Simulation summary

At the r2SCAN level, Na3Li3In2F12 [Ia-3d] shows a vibrational free energy at 50 K of 51 meV per atom, a vibrational free energy at 100 K of 48 meV per atom, a vibrational free energy at 200 K of 36 meV per atom, a vibrational free energy at 298 K of 14 meV per atom, a vibrational free energy at 600 K of -91 meV per atom and a vibrational free energy at 1000 K of -287 meV per atom. At the r²SCAN+rVV10 level, BaBiAs [C2/m] shows an absorptive part ε_2 of the interband dielectric function averaged from 800 to 2500 nm of 22.